{"compound": "La4 Sc1 Te5", "space_group": "I4/mmm, no. 139", "method": "r2SCAN+rVV10", "band centre from the Fermi level (filled shells, Te 5s) [eV]": -12.28, "electrons per atom (filled shells, Te 5p)": 4.4, "band centre from the Fermi level (filled shells, Te 5p) [eV]": -4.03}